Calculated properties

Q: What does HSE06 + spin-orbit coupling give for p-type conduction in HfSiTe [P4/nmm]?
A: The Seebeck coefficient at 900 K (doping 1e+18 per cm³) is -3 μV/K, the Seebeck coefficient at 900 K (doping 1e+19 per cm³) is -3 μV/K and the Seebeck coefficient at 900 K (doping 1e+21 per cm³) is -1 μV/K.

Task: estimate the SG4 result for SrLi2Al3 [P6/mmm] (remark: without LO-TO splitting).
Answer: top optical phonon 451 cm-1